Simulation summary

Fe(110)/AlF3(01−12) (rhombohedral trifluoride structure) interface by r2SCAN+rVV10 with HSE06 band edges → electron barrier 2.54 eV
TaRu on 3C-SiC(110) by r2SCAN with HSE06 band edges (remark: this method failed its lab check) → electron barrier 0.98 eV, hole barrier 1.24 eV
tetragonal BaTiO3(100) with a fcc Cu(100) overlayer by r2SCAN+rVV10 with HSE06 band edges (remark: this method failed a lab check: a barrier's change between two metals on one substrate) → electron barrier 0.12 eV, hole barrier 3.16 eV
vacancy-ordered double perovskite Cs2ZrCl6(111) with a fcc Ag(111) overlayer by r2SCAN+rVV10 with HSE06 band edges (remark: this method failed a lab check: a barrier's change between two metals on one substrate) → electron barrier 1.09 eV, hole barrier 3.83 eV
Pm-3m YbHg(100) on I41/a CaWO4(001) by r2SCAN+rVV10 with HSE06 band edges (remark: this method failed a lab check: a barrier's change between two metals on one substrate) → electron barrier 0.390 eV, hole barrier 5.19 eV
HfC/3C-SiC(110) by r2SCAN with HSE06 band edges (remark: this method failed its lab check) → electron barrier 0.15 eV, hole barrier 2.07 eV
ML MoSi2N4 on a TiS2 electrode by r2SCAN+rVV10 with HSE06 band edges (remark: this method failed a lab check: a barrier's change between two contacts, against spectra) → electron barrier 1.94 eV, hole barrier 0.439 eV
amorphous Y0.8Nb0.2O1.7 on GaN by r2SCAN with hybrid band edges (remark: a learned potential made the glass; this method failed a lab check: barrier for electrons) → electron barrier 1.301 eV
Ru2B3/SiGe(001) by r2SCAN with HSE06 band edges (remark: this method failed its lab check) → electron barrier 0.67 eV, hole barrier 0.36 eV
orthorhombic PbZrO3(011) with an orthorhombic PtGe(011) overlayer by r2SCAN+rVV10 with HSE06 band edges (remark: this method failed a lab check: a barrier's change between two metals on one substrate) → electron barrier 1.13 eV, hole barrier 2.41 eV
CoAl(110)/TiO2(001) (anatase structure) interface by r2SCAN+rVV10 with HSE06 band edges → electron barrier 0.32 eV
β-Ba2TiO4(10-1) with a tetragonal Ti5Te4(100) overlayer by r2SCAN+rVV10 with HSE06 band edges (remark: this method failed a lab check: a barrier's change between two metals on one substrate) → electron barrier 2.15 eV, hole barrier 3.62 eV
Fm-3m HfN(100) on Fm-3m BaS(100) by r2SCAN+rVV10 with HSE06 band edges (remark: this method failed a lab check: a barrier's change between two metals on one substrate) → electron barrier 0.0336 eV, hole barrier 3.03 eV
cubic BAs(111)B with a fcc Cu(111) overlayer by r2SCAN+rVV10 with HSE06 band edges (remark: this method failed a lab check: a barrier's change between two metals on one substrate) → electron barrier 1.64 eV, hole barrier 0.117 eV
orthorhombic SrBi2Ta2O9(100) with an orthorhombic YGe(001) overlayer by r2SCAN+rVV10 with HSE06 band edges (remark: this method failed a lab check: a barrier's change between two metals on one substrate) → electron barrier 0.63 eV, hole barrier 3.10 eV
tetragonal SnO2(101) with a tetragonal Ti5Te4(110) overlayer by r2SCAN+rVV10 with HSE06 band edges (remark: this method failed a lab check: a barrier's change between two metals on one substrate) → electron barrier -0.276 eV, hole barrier 3.13 eV
Sc(0001)/CaF2(111) (fluorite structure) interface by r2SCAN+rVV10 with HSE06 band edges → electron barrier 1.95 eV
TaNi2Ga/AlN(000-1) by r2SCAN with HSE06 band edges (remark: this method failed its lab check) → electron barrier 2.72 eV, hole barrier 2.89 eV
cubic SiC2N4(111) with a hexagonal Ti2AlC(0001) overlayer by r2SCAN+rVV10 with HSE06 band edges (remark: this method failed a lab check: a barrier's change between two metals on one substrate) → electron barrier 2.45 eV, hole barrier 3.11 eV
Sc0.6Si0.4O1.03N0.44/SiGe3 by r2SCAN with hybrid band edges (remark: a learned potential made the glass; this method failed its lab check) → electron barrier 2.571 eV, hole barrier 1.90 eV
Rh/GaAs(110) by r2SCAN with HSE06 band edges (remark: this method failed a lab check: a barrier's change between two contacts on one III–V crystal; this method failed a lab check: a barrier's change between two nitrides or other such compounds on Si or Ge) → electron barrier 0.80 eV, hole barrier 0.43 eV [measured: Rh on GaAs: Schottky barrier for electrons 0.9 eV (300 K, n-type; average where reported values spread)]
Si0.4Hf0.6O2/ML WSe2 by r2SCAN with hybrid band edges (remark: a learned potential made the glass; this method failed its lab check) → electron barrier 1.664 eV, hole barrier 3.944 eV
ZrGe on O-terminated diamond(001) by r2SCAN with HSE06 band edges (remark: this method failed its lab check) → electron barrier 3.13 eV, hole barrier 2.17 eV
orthorhombic InGaN2(010) [wurtzite (10-10)] with a hexagonal Zr(0001) overlayer by r2SCAN+rVV10 with HSE06 band edges (remark: this method failed a lab check: a barrier's change between two metals on one substrate) → electron barrier 0.14 eV, hole barrier 1.46 eV